Computed values

| Crystal | Symmetry | Method | Conventional cell volume (9 atoms) [Å³] |
|---|---|---|---|
| BaCu6As2 | P4/mmm | r2SCAN | 152.2 |